DFT results

At the DFT-r2SCAN level, Zn$_2$SiS$_4$ in I$\bar{4}$2m, No. 121 shows a hole effective mass in the ab plane of 1.2 mₑ and a c-axis hole effective mass of 0.70 mₑ.